First-principles data

PBE gives ScSbO4 in I41md a magnetic moment of 0.00 μB/formula unit.
r²SCAN+rVV10 gives Zn3Bi4Sb2 in P-1 a magnetic moment of 0.00 μB/formula unit.
PBEsol predicts that CuF2 in P42/mnm (remark: doubtful: it relaxed to a cell whose proportions differ from the given one's by over 8%; other calculations of this phase find no net moment) has a magnetic moment of 1.00 μB/formula unit.
r2SCAN gives Ti2Au3C in P-3m1 a magnetic moment of 0.00 μB/formula unit.
r²SCAN+rVV10 gives BiNi2MoO4NF2 in Cm a magnetic moment of 0.00 μB/formula unit.
r²SCAN+rVV10 gives CsAsTe2 in C2/c a magnetic moment of 0.00 μB/formula unit.
r²SCAN+rVV10 gives BiCuP2Se6 in R-3 a magnetic moment of 0.00 μB/formula unit.
r²SCAN+U+rVV10 gives CaLaMnO4 in Aem2 (remark: the magnetic order is undecided) a magnetic moment of 4.00 μB/formula unit.
r2SCAN predicts that Cu3Ti(PO4)4 in Pm has a magnetic moment of 0.00 μB/formula unit.
WC gives MnCoNiZn in F-43m a magnetic moment of 4.12 μB/formula unit.
r²SCAN+rVV10 predicts that K3S2 in Immm has a magnetic moment of 0.00 μB/formula unit.
r2SCAN predicts that Zr4C2O in C2/m has a magnetic moment of 0.00 μB/formula unit.